DFT-r2SCAN run on HfCo5 (space group P63mc) finished: total magnetic moment = 7.63 μB/formula unit